DFT results

La3Ge3Cl2 (C2/m), electrons by HSE06 with spin–orbit coupling => Seebeck coefficient at 300 K (doping 1e+18 per cm³) -8 μV/K, Seebeck coefficient at 300 K (doping 1e+19 per cm³) -8 μV/K, Seebeck coefficient at 300 K (doping 1e+20 per cm³) -8 μV/K, Seebeck coefficient at 300 K (doping 1e+21 per cm³) -3 μV/K
InGaS3 (Cmc21, orthorhombic), electron carriers by r2SCAN with spin–orbit coupling => Seebeck coefficient at 300 K (doping 1e+18 per cm³) -316 μV/K, Seebeck coefficient at 300 K (doping 1e+19 per cm³) -139 μV/K, Seebeck coefficient at 300 K (doping 1e+20 per cm³) -44 μV/K, Seebeck coefficient at 300 K (doping 1e+21 per cm³) -47 μV/K
molybdic anhydride (MoO3) (Pc, monoclinic), electron carriers by r2SCAN with spin–orbit coupling => Seebeck coefficient at 300 K (doping 1e+18 per cm³) -666 μV/K, Seebeck coefficient at 300 K (doping 1e+19 per cm³) -468 μV/K, Seebeck coefficient at 300 K (doping 1e+20 per cm³) -276 μV/K, Seebeck coefficient at 300 K (doping 1e+21 per cm³) -117 μV/K
BaP2 (P21/c, monoclinic), p-type transport by r2SCAN with spin–orbit coupling (remark: The undoped crystal's own electrons and holes change the coefficient by 10 μV/K or more up to 10¹⁸ per cm³ at 600 K and up to 10¹⁹ at 900 K, and the second set's often at heavier doping and lower temperature too. Those values hang on the gap, and on giving electrons and holes the same relaxation time. r2SCAN usually makes a gap too narrow. HSE06 gives these bands a gap of 1.12 eV) => Seebeck coefficient at 300 K (doping 1e+18 per cm³) 542 μV/K, Seebeck coefficient at 300 K (doping 1e+19 per cm³) 350 μV/K, Seebeck coefficient at 300 K (doping 1e+20 per cm³) 189 μV/K, Seebeck coefficient at 300 K (doping 1e+21 per cm³) 83 μV/K
Bi2O2(SeO4) (Ccce, orthorhombic), electron carriers by r2SCAN with spin–orbit coupling => Seebeck coefficient at 300 K (doping 1e+18 per cm³) -430 μV/K, Seebeck coefficient at 300 K (doping 1e+19 per cm³) -237 μV/K, Seebeck coefficient at 300 K (doping 1e+20 per cm³) -84 μV/K, Seebeck coefficient at 300 K (doping 1e+21 per cm³) -16 μV/K
dibismuth trisulfate (Bi2(SO4)3) (C2/c, monoclinic), p-type transport by r2SCAN with spin–orbit coupling => Seebeck coefficient at 300 K (doping 1e+18 per cm³) 755 μV/K, Seebeck coefficient at 300 K (doping 1e+19 per cm³) 557 μV/K, Seebeck coefficient at 300 K (doping 1e+20 per cm³) 358 μV/K, Seebeck coefficient at 300 K (doping 1e+21 per cm³) 159 μV/K
NaZr2(PO4)3 (R-3c), holes by r2SCAN with spin–orbit coupling => Seebeck coefficient at 300 K (doping 1e+18 per cm³) 612 μV/K, Seebeck coefficient at 300 K (doping 1e+19 per cm³) 414 μV/K, Seebeck coefficient at 300 K (doping 1e+20 per cm³) 222 μV/K, Seebeck coefficient at 300 K (doping 1e+21 per cm³) 66 μV/K
BaSnSi2O6 (Cmcm), holes by r2SCAN with spin–orbit coupling (remark: The holes are so heavy that they may hop rather than move in bands, which the calculation assumes) => Seebeck coefficient at 300 K (doping 1e+18 per cm³) 761 μV/K, Seebeck coefficient at 300 K (doping 1e+19 per cm³) 563 μV/K, Seebeck coefficient at 300 K (doping 1e+20 per cm³) 365 μV/K, Seebeck coefficient at 300 K (doping 1e+21 per cm³) 169 μV/K
K2ThF6 (P-62m), holes by r2SCAN with spin–orbit coupling (remark: The holes are so heavy that they may hop rather than move in bands, which the calculation assumes) => Seebeck coefficient at 300 K (doping 1e+18 per cm³) 774 μV/K, Seebeck coefficient at 300 K (doping 1e+19 per cm³) 576 μV/K, Seebeck coefficient at 300 K (doping 1e+20 per cm³) 378 μV/K, Seebeck coefficient at 300 K (doping 1e+21 per cm³) 184 μV/K
Ca2MgAl2Si3O12 (P1, triclinic), p-type transport by r2SCAN with spin–orbit coupling (remark: The holes are so heavy that they may hop rather than move in bands, which the calculation assumes) => Seebeck coefficient at 300 K (doping 1e+18 per cm³) 811 μV/K, Seebeck coefficient at 300 K (doping 1e+19 per cm³) 612 μV/K, Seebeck coefficient at 300 K (doping 1e+20 per cm³) 414 μV/K, Seebeck coefficient at 300 K (doping 1e+21 per cm³) 213 μV/K
Mg2InTaO6 (R3, rhombohedral), electron carriers by HSE06 with spin–orbit coupling => Seebeck coefficient at 300 K (doping 1e+18 per cm³) -603 μV/K, Seebeck coefficient at 300 K (doping 1e+19 per cm³) -405 μV/K, Seebeck coefficient at 300 K (doping 1e+20 per cm³) -214 μV/K, Seebeck coefficient at 300 K (doping 1e+21 per cm³) -73 μV/K
LaCoAl4 (Pmma, orthorhombic), electron carriers by HSE06 with spin–orbit coupling => Seebeck coefficient at 300 K (doping 1e+18 per cm³) -11 μV/K, Seebeck coefficient at 300 K (doping 1e+19 per cm³) -11 μV/K, Seebeck coefficient at 300 K (doping 1e+20 per cm³) -15 μV/K, Seebeck coefficient at 300 K (doping 1e+21 per cm³) -30 μV/K
Cs3TbF6 (Fm-3m, cubic), p-type transport by HSE06 => Seebeck coefficient at 300 K (doping 1e+18 per cm³) 826 μV/K, Seebeck coefficient at 300 K (doping 1e+19 per cm³) 628 μV/K, Seebeck coefficient at 300 K (doping 1e+20 per cm³) 429 μV/K, Seebeck coefficient at 300 K (doping 1e+21 per cm³) 228 μV/K
PbSb2O6-type strontium metaantimonate (P-31m, trigonal), p-type transport by HSE06 with spin–orbit coupling (remark: The holes are so heavy that they may hop rather than move in bands, which the calculation assumes) => Seebeck coefficient at 300 K (doping 1e+18 per cm³) 793 μV/K, Seebeck coefficient at 300 K (doping 1e+19 per cm³) 595 μV/K, Seebeck coefficient at 300 K (doping 1e+20 per cm³) 397 μV/K, Seebeck coefficient at 300 K (doping 1e+21 per cm³) 205 μV/K
Sr6Y2Al4O15 (C2, monoclinic), p-type transport by r2SCAN with spin–orbit coupling (remark: The holes are so heavy that they may hop rather than move in bands, which the calculation assumes) => Seebeck coefficient at 300 K (doping 1e+18 per cm³) 691 μV/K, Seebeck coefficient at 300 K (doping 1e+19 per cm³) 493 μV/K, Seebeck coefficient at 300 K (doping 1e+20 per cm³) 301 μV/K, Seebeck coefficient at 300 K (doping 1e+21 per cm³) 138 μV/K
BiZnO2F (P4mm, tetragonal), p-type transport by HSE06 with spin–orbit coupling => Seebeck coefficient at 300 K (doping 1e+18 per cm³) 606 μV/K, Seebeck coefficient at 300 K (doping 1e+19 per cm³) 408 μV/K, Seebeck coefficient at 300 K (doping 1e+20 per cm³) 210 μV/K, Seebeck coefficient at 300 K (doping 1e+21 per cm³) 45 μV/K
3R-YCuO2, p-type transport by r2SCAN with spin–orbit coupling => Seebeck coefficient at 300 K (doping 1e+18 per cm³) 811 μV/K, Seebeck coefficient at 300 K (doping 1e+19 per cm³) 613 μV/K, Seebeck coefficient at 300 K (doping 1e+20 per cm³) 414 μV/K, Seebeck coefficient at 300 K (doping 1e+21 per cm³) 217 μV/K
CsAuS (Cmcm), holes by HSE06 with spin–orbit coupling => Seebeck coefficient at 300 K (doping 1e+18 per cm³) 528 μV/K, Seebeck coefficient at 300 K (doping 1e+19 per cm³) 332 μV/K, Seebeck coefficient at 300 K (doping 1e+20 per cm³) 154 μV/K, Seebeck coefficient at 300 K (doping 1e+21 per cm³) 56 μV/K
cesium trifluorostannate (CsSnF3) (Pnma, orthorhombic), p-type transport by HSE06 with spin–orbit coupling => Seebeck coefficient at 300 K (doping 1e+18 per cm³) 642 μV/K, Seebeck coefficient at 300 K (doping 1e+19 per cm³) 444 μV/K, Seebeck coefficient at 300 K (doping 1e+20 per cm³) 250 μV/K, Seebeck coefficient at 300 K (doping 1e+21 per cm³) 87 μV/K
Sc4Zr3O12 (P1), electrons by HSE06 with spin–orbit coupling => Seebeck coefficient at 300 K (doping 1e+18 per cm³) -649 μV/K, Seebeck coefficient at 300 K (doping 1e+19 per cm³) -451 μV/K, Seebeck coefficient at 300 K (doping 1e+20 per cm³) -255 μV/K, Seebeck coefficient at 300 K (doping 1e+21 per cm³) -87 μV/K
cristobalite-like germanium(IV) selenide (I-42d, tetragonal), electron carriers by r2SCAN with spin–orbit coupling => Seebeck coefficient at 300 K (doping 1e+18 per cm³) -502 μV/K, Seebeck coefficient at 300 K (doping 1e+19 per cm³) -305 μV/K, Seebeck coefficient at 300 K (doping 1e+20 per cm³) -128 μV/K, Seebeck coefficient at 300 K (doping 1e+21 per cm³) -40 μV/K
ordered ZnSn0.5Si0.5N2 (Pmn21, orthorhombic), p-type transport by r2SCAN with spin–orbit coupling => Seebeck coefficient at 300 K (doping 1e+18 per cm³) 610 μV/K, Seebeck coefficient at 300 K (doping 1e+19 per cm³) 413 μV/K, Seebeck coefficient at 300 K (doping 1e+20 per cm³) 224 μV/K, Seebeck coefficient at 300 K (doping 1e+21 per cm³) 75 μV/K
ScAlF6 (Fm-3m), holes by HSE06 with spin–orbit coupling => Seebeck coefficient at 300 K (doping 1e+18 per cm³) 813 μV/K, Seebeck coefficient at 300 K (doping 1e+19 per cm³) 615 μV/K, Seebeck coefficient at 300 K (doping 1e+20 per cm³) 417 μV/K, Seebeck coefficient at 300 K (doping 1e+21 per cm³) 220 μV/K
BaZnSi (P63/mmc, hexagonal), p-type transport by r2SCAN with spin–orbit coupling (remark: The undoped crystal's own electrons and holes change the coefficient by 10 μV/K or more up to 10²¹ per cm³ at 300 K, up to 10²¹ at 600 K and up to 10²¹ at 900 K, and the second set's often at heavier doping and lower temperature too. Those values, of which some even have their sign reversed, hang on the overlap, and on giving electrons and holes the same relaxation time. r2SCAN can close a real gap. HSE06 gives these bands no gap) => Seebeck coefficient at 300 K (doping 1e+18 per cm³) -2 μV/K, Seebeck coefficient at 300 K (doping 1e+19 per cm³) -2 μV/K, Seebeck coefficient at 300 K (doping 1e+20 per cm³) -2 μV/K, Seebeck coefficient at 300 K (doping 1e+21 per cm³) 4 μV/K
zirconium pyroarsenate (ZrAs2O7) (C2/c, monoclinic), p-type transport by HSE06 with spin–orbit coupling => Seebeck coefficient at 300 K (doping 1e+18 per cm³) 684 μV/K, Seebeck coefficient at 300 K (doping 1e+19 per cm³) 486 μV/K, Seebeck coefficient at 300 K (doping 1e+20 per cm³) 290 μV/K, Seebeck coefficient at 300 K (doping 1e+21 per cm³) 116 μV/K
magnesium molybdate (MgMoO4) (Cmcm, orthorhombic), electron carriers by HSE06 with spin–orbit coupling (remark: The electrons are so heavy that they may hop rather than move in bands, which the calculation assumes) => Seebeck coefficient at 300 K (doping 1e+18 per cm³) -821 μV/K, Seebeck coefficient at 300 K (doping 1e+19 per cm³) -623 μV/K, Seebeck coefficient at 300 K (doping 1e+20 per cm³) -425 μV/K, Seebeck coefficient at 300 K (doping 1e+21 per cm³) -232 μV/K
Cs2PtCl4 (P4/mmm), electrons by HSE06 with spin–orbit coupling => Seebeck coefficient at 300 K (doping 1e+18 per cm³) -581 μV/K, Seebeck coefficient at 300 K (doping 1e+19 per cm³) -384 μV/K, Seebeck coefficient at 300 K (doping 1e+20 per cm³) -196 μV/K, Seebeck coefficient at 300 K (doping 1e+21 per cm³) -46 μV/K
selenium monosulfide (SeS) (C2, monoclinic), p-type transport by r2SCAN with spin–orbit coupling => Seebeck coefficient at 300 K (doping 1e+18 per cm³) 584 μV/K, Seebeck coefficient at 300 K (doping 1e+19 per cm³) 387 μV/K, Seebeck coefficient at 300 K (doping 1e+20 per cm³) 200 μV/K, Seebeck coefficient at 300 K (doping 1e+21 per cm³) 68 μV/K
LiCaSb (Pnma, orthorhombic), p-type transport by HSE06 with spin–orbit coupling => Seebeck coefficient at 300 K (doping 1e+18 per cm³) 328 μV/K, Seebeck coefficient at 300 K (doping 1e+19 per cm³) 152 μV/K, Seebeck coefficient at 300 K (doping 1e+20 per cm³) 63 μV/K
weberite-type calcium pyroantimonate, electron carriers by HSE06 with spin–orbit coupling => Seebeck coefficient at 300 K (doping 1e+18 per cm³) -355 μV/K, Seebeck coefficient at 300 K (doping 1e+19 per cm³) -170 μV/K, Seebeck coefficient at 300 K (doping 1e+20 per cm³) -48 μV/K
K3ScSi2O7 (P63/mmc, hexagonal), electron carriers by r2SCAN with spin–orbit coupling => Seebeck coefficient at 300 K (doping 1e+18 per cm³) -433 μV/K, Seebeck coefficient at 300 K (doping 1e+19 per cm³) -239 μV/K, Seebeck coefficient at 300 K (doping 1e+20 per cm³) -88 μV/K, Seebeck coefficient at 300 K (doping 1e+21 per cm³) -21 μV/K
Mg3HfTi2N6 (C2/m, monoclinic), electron carriers by r2SCAN with spin–orbit coupling (remark: The undoped crystal's own electrons and holes change the coefficient by 10 μV/K or more up to 10¹⁸ per cm³ at 900 K, and the second set's often at heavier doping and lower temperature too. Those values hang on the gap, and on giving electrons and holes the same relaxation time. r2SCAN usually makes a gap too narrow. HSE06 gives these bands a gap of 1.49 eV) => Seebeck coefficient at 300 K (doping 1e+18 per cm³) -513 μV/K, Seebeck coefficient at 300 K (doping 1e+19 per cm³) -319 μV/K, Seebeck coefficient at 300 K (doping 1e+20 per cm³) -145 μV/K, Seebeck coefficient at 300 K (doping 1e+21 per cm³) -40 μV/K